r2SCAN run on Ag1 Mg1 Sc1 Zr1 [P4mm, tetragonal] finished: quadrupole coupling size (Mg) = 2.00 MHz, highest NQR line (Mg) = 0.599 MHz, field gradient Vzz (Zr) = 0.41 ×10²¹ V/m², field gradient's asymmetry (Zr) = 0.00, quadrupole coupling size (Zr) = 1.73 MHz, highest NQR line (Zr) = 0.518 MHz
r2SCAN run on Hf2PS [R3m] finished: formation energy = -1.40 eV/atom
r2SCAN run on Al3 Cl1 Li4 O12 Si3 [P-43n, cubic], at 600 kelvin finished: frequency below which heat is carried (50%) = 59 cm-1, frequency below which heat is carried (90%) = 158 cm-1
r2SCAN+rVV10 shifted to the HSE06 gap run on Eu(SH)Br [P63mc] finished: refractive index at 589 nm (across c) = 2.00, refractive index at 589 nm (along c) = 1.87